Calculated properties

* γ-BiB3O6 (space group P21/c, #14): DFT-r2SCAN Vzz at the Bi nucleus -35.9 ×10²¹ V/m², asymmetry parameter of the electric field gradient at Bi 0.44, Bi quadrupolar coupling magnitude 367 MHz, Bi NQR frequency ν_NQR (highest line) 60.2 MHz